Calculated properties

Ba2MnScSe5 [Cmc21] by r²SCAN+rVV10 => incompressibility 42 GPa
Al₃MgLa₂ [R-3m, #166] by DFT (r2SCAN) => unscreened free-carrier plasma energy ħω_p 3.89 eV, lowest unscreened intraband plasma energy over electric-field directions 3.21 eV, energy of the lowest-lying plasmon 12.51 eV, −ε1/ε2 at 633 nm 0.08, fraction of incident sunlight absorbed by an opaque specimen 35 %, visible light transmittance of a 10 nm film 17 %
Be₂Ac₂SiO₇ [P-42₁m, #113] by DFT (r2SCAN) => calculated smallest direct gap including spin–orbit coupling (SOC) 4.82 eV
CrInF₃ [P-1, #2] by r²SCAN+U+rVV10 => fluorine 2p occupation number per atom 5.6, VBM-referenced center of mass of the occupied F 2p partial DOS -5.93 eV
ScZnKF₆ [Imma, #74] by r²SCAN + SOC => r2SCAN gap with SOC 5.32 eV
rock-salt CoO [Fm-3m] by BLYP => Co spin moment 2.36 μB [observed: ordered moment 3.8 μB (for Co, bulk)]
Zn₂NaRbSb₂ [P-3m1, #164] by r²SCAN+rVV10 => calculated direct band gap 1.02 eV, calculated E_gap with SO coupling 0.82 eV
W₅Ta₄Hf [P4/mmm, #123], +2.4% shear strain between [100] and [001] by DFT (r2SCAN) => average nearest-neighbor distance ⟨dNN⟩ 2.775 Å, distance from tungsten to the closest atom in its first coordination shell 2.751 Å, longest W–neighbour distance in the first coordination sphere 3.507 Å
SnTi₂Hf₂S₁₀ [C2/m, #12], +1.6% biaxial strain in the (100) plane by r²SCAN+D3(BJ) => longest Ti–neighbour distance in the first coordination sphere 2.508 Å, strain perpendicular to the (100) plane -1.044 %
C(100) (Fd-3m)/ZnSiN₂(100) (Pna2₁) heterostructure, fit 2 by r²SCAN+rVV10 with HSE06 band edges => valence band discontinuity ΔEv (positive if higher in the film) 1.68 eV, conduction band discontinuity ΔEc (positive if higher in the film) 2.10 eV
CdAgAsS₄ [I-4, #82] by DFT (r2SCAN) => ΘD (elastic) 183.2 K
CsCl₂N₂O₆ [P-1, #2] by DFT (r2SCAN) => chlorine site moment 0.04 μB
RbOH [Cmc2₁, #36] by DFT (r2SCAN) => calculated bandgap 4.33 eV
AuAgBr₂Cl₂ [C2/c, #15] by r²SCAN+rVV10 => average volume per atom 25.8 Å³ per atom
Mo3Te4Se2 [P-6m2] by r²SCAN+rVV10 shifted to the HSE06 gap => long-wavelength limit of the optical refractive index n∞ 3.80, optical permittivity ε_opt 14.5, index of refraction at 589 nm 4.87, optical birefringence (λ → ∞) 0.882, birefringence Δn at 589 nm 1.517, photon energy hν at the 1 per micron onset of direct absorption 1.39 eV
VZr₂Si [P4₂/n, #86] by DFT (r2SCAN) => crystal density 5.72 g/cm³, energy above the lowest-energy combination of other phases 218 meV/atom, cohesive energy of the solid 5.58 eV/atom, N(EF) 0.62 per eV per atom
GaNi₄Sb₁₂ [Im-3, #204] by DFT (r2SCAN) => heat of formation -0.08 eV/atom
(HfO₂)₀.₆₈₇(La₂O₃)₀.₂₂₇(SiO₂)₀.₀₈₆ glass by r²SCAN+rVV10 (remark: a learned potential made the glass; this method failed its lab check; its conductivities tend to be low) => thermal conductivity (Allen-Feldman, 300 K) 0.732 W/mK, thermal diffusivity coefficient at 300 K 0.319 mm²/s
Gd3Al5O12 [Ia-3d] by DFT (r2SCAN) (remark: the magnetic order is undecided) => maximum on-site magnetic moment 6.87 μB, magnetization 0.00 T, min(E_non-FM) − EFM -1 meV per magnetic atom
C15 Al₂Sr, (110) surface, outermost layer Al, subsurface SrAl by DFT (r2SCAN) => work function 4.03 eV
Sc2MoB6 [P6/mmm] by DFT (r2SCAN) => G-modulus 231 GPa, elastic modulus 522 GPa, Poisson's ratio (μ) 0.13, crystal density 4.96 g/cm³, bulk modulus B 232 GPa, universal elastic anisotropy index 0.26
Al₄AgMgBa₂ [C2/m, #12], +1.6% uniaxial strain along [010], other dimensions held by DFT (r2SCAN) => average nearest-neighbor distance ⟨dNN⟩ 2.926 Å
NpMgSr₂S₅ [Cmc2₁, #36] by DFT (r2SCAN) => electric field gradient (EFG) Vzz at magnesium nuclei 2.23 ×10²¹ V/m², EFG asymmetry (Mg) 0.46, Mg quadrupolar coupling constant CQ (absolute value) 10.7 MHz, maximum magnesium nuclear quadrupole resonance (NQR) frequency 3.10 MHz
Mg2HgZn5Se8 [P3m1], +1.5% uniaxial strain along [11-20] by hybrid DFT (HSE06) (remark: without LO-TO splitting) => top zone-centre optical mode 332 cm-1